formula & symmetry & system & functional & result \\
\hline
CoWF6 & R-3 & - & GGA-PBEsol & wavenumber of the lowest-lying optical phonon at the Brillouin zone centre (negative if imaginary) 88.52 cm-1 \\
Fe4Al3 & I4/mmm & under uniaxial strain of +1.5% in the [001] direction & PET-OMat-S (machine-learned potential) & wavenumber of the lowest-lying optical phonon at the Brillouin zone centre (negative if imaginary) 124.5 cm-1 \\
NbNO & I41md & - & r²SCAN & wavenumber of the lowest-lying optical phonon at the Brillouin zone centre (negative if imaginary) 89.12 cm-1; direction-averaged lattice contribution to the thermal conductivity at room temperature 9.495 W/(m·K); phonon thermal conductivity κph in the plane normal to c at room temperature 11.81 W/(m·K); κl,avg (300 K, no isotope scattering) 9.498 W/(m·K) \\
In2NP & P3m1 & - & PET-OMAD-S (machine-learned potential) & wavenumber of the lowest-lying optical phonon at the Brillouin zone centre (negative if imaginary) 30.06 cm-1 \\
RaCoO6At & P312 & - & GGA-PBEsol & wavenumber of the lowest-lying optical phonon at the Brillouin zone centre (negative if imaginary) 74.61 cm-1 \\
Zr2Pb2CGe3 & Pmm2 & - & HSE & wavenumber of the lowest-lying optical phonon at the Brillouin zone centre (negative if imaginary) -104.4 cm-1 \\
Sc2Se & I4/mmm & on the lattice of Sc2Te & r²SCAN & wavenumber of the lowest-lying optical phonon at the Brillouin zone centre (negative if imaginary) 92.73 cm-1 \\
CaMgSb2 & I4/mmm & - & GGA-PBEsol & wavenumber of the lowest-lying optical phonon at the Brillouin zone centre (negative if imaginary) -57.67 cm-1 \\
AuGeSb & P213 & on the lattice of AuSnSb & HSE & wavenumber of the lowest-lying optical phonon at the Brillouin zone centre (negative if imaginary) 47.35 cm-1 \\
SrIn5 & P6/mmm & - & PET-MAD-S 1.6 (machine-learned potential) & wavenumber of the lowest-lying optical phonon at the Brillouin zone centre (negative if imaginary) 45.55 cm-1 \\
TiAu4 & I4/m & +2.4% biaxial strain in the (110) plane & r²SCAN & wavenumber of the lowest-lying optical phonon at the Brillouin zone centre (negative if imaginary) 63.48 cm-1 \\
ε-InSe & - & [1-100], [0001] shear strain component = +1.12% & DFT-LDA & wavenumber of the lowest-lying optical phonon at the Brillouin zone centre (negative if imaginary) 17.86 cm-1 \\
SnSi3CGe3 & Amm2 & - & PET-OMAD-S (machine-learned potential) & wavenumber of the lowest-lying optical phonon at the Brillouin zone centre (negative if imaginary) 41.45 cm-1 \\
In3Ga2As2Sb3 & R3m & - & r²SCAN & wavenumber of the lowest-lying optical phonon at the Brillouin zone centre (negative if imaginary) 29.15 cm-1 \\
ScMnNiPt & F-43m & constrained to the ScMnRhPt lattice & MACE-MPA-0 (machine-learned potential) & wavenumber of the lowest-lying optical phonon at the Brillouin zone centre (negative if imaginary) 77.31 cm-1 \\
KSrTi2O6 & P4/mmm & - & GGA-PBEsol & wavenumber of the lowest-lying optical phonon at the Brillouin zone centre (negative if imaginary) 52.78 cm-1; phonon-induced electrical resistivity parallel to the basal plane at room temperature 55.93 μΩ-cm; phonon-induced electrical resistivity in the c direction at room temperature 52.96 μΩ-cm; electron-phonon coupling parameter 0.230; electronic mean free path at room temperature 4.277 nm \\
Sr2IrRuFe2Pb4 & C222 & - & PET-OMat-S (machine-learned potential) & wavenumber of the lowest-lying optical phonon at the Brillouin zone centre (negative if imaginary) -49.29 cm-1 \\
HgZn5S4Te2 & R3 & - & PET-OMat-S (machine-learned potential) & wavenumber of the lowest-lying optical phonon at the Brillouin zone centre (negative if imaginary) 38.16 cm-1 \\
Ti2ZnGe3 & Amm2 & (100) plane strained biaxially by -1% & PET-OMAD-S (machine-learned potential) & wavenumber of the lowest-lying optical phonon at the Brillouin zone centre (negative if imaginary) 89.56 cm-1 \\
YNiHgSn2 & I-4m2 & - & HSE & wavenumber of the lowest-lying optical phonon at the Brillouin zone centre (negative if imaginary) -42.43 cm-1 \\
L12 TaIr3 & Pm-3m & under 6 GPa & GGA-PBEsol & wavenumber of the lowest-lying optical phonon at the Brillouin zone centre (negative if imaginary) 137.0 cm-1 \\
AgCu2Pt & P-6m2 & - & EAM (force field) & wavenumber of the lowest-lying optical phonon at the Brillouin zone centre (negative if imaginary) 40.02 cm-1 \\
BaTaNO2 & P4mm & - & SevenNet-l3i5 (machine-learned potential) & wavenumber of the lowest-lying optical phonon at the Brillouin zone centre (negative if imaginary) 118.9 cm-1 \\
ordered PbSe0.8Te0.2 & R-3m & (0001) plane strained biaxially by +2% & HSE & wavenumber of the lowest-lying optical phonon at the Brillouin zone centre (negative if imaginary) -32.75 cm-1 \\
BeZn4SeTe4 & Imm2 & (001) plane strained biaxially by +0.75% & GGA-PBEsol & wavenumber of the lowest-lying optical phonon at the Brillouin zone centre (negative if imaginary) 46.24 cm-1; ⟨ε∞⟩ 8.512; direction-averaged n(0) 2.918 \\
C24H12B2N4S4 & P-1 & under 0.5 GPa & HSE06+D3(BJ) & wavenumber of the lowest-lying optical phonon at the Brillouin zone centre (negative if imaginary) 38.59 cm-1 \\
LaRhPb3 & I4mm & - & PET-OMAD-S (machine-learned potential) & wavenumber of the lowest-lying optical phonon at the Brillouin zone centre (negative if imaginary) 40.21 cm-1 \\
Au2In2BiSb & P-4m2 & +1% biaxial strain in the (001) plane & GGA-PBEsol & wavenumber of the lowest-lying optical phonon at the Brillouin zone centre (negative if imaginary) 41.90 cm-1 \\
LiSb3O4Cl2 & Amm2 & (100) plane strained biaxially by +3% & PBE0 & wavenumber of the lowest-lying optical phonon at the Brillouin zone centre (negative if imaginary) 45.55 cm-1 \\
YScAlN3 & P3m1 & - & r²SCAN & wavenumber of the lowest-lying optical phonon at the Brillouin zone centre (negative if imaginary) 146.7 cm-1; direction-averaged lattice contribution to the thermal conductivity at room temperature 6.849 W/(m·K); phonon thermal conductivity κph in the plane normal to c at room temperature 6.889 W/(m·K); c-axis lattice thermal conductivity at room temperature 6.770 W/(m·K); κl,avg (300 K, no isotope scattering) 6.850 W/(m·K) \\
Mo2Cr3Fe & R-3m & - & r²SCAN & wavenumber of the lowest-lying optical phonon at the Brillouin zone centre (negative if imaginary) 122.2 cm-1 \\
HfMoS3Te & P3m1 & constrained to the TiMoS3Te lattice & rVV10 & wavenumber of the lowest-lying optical phonon at the Brillouin zone centre (negative if imaginary) 25.90 cm-1 \\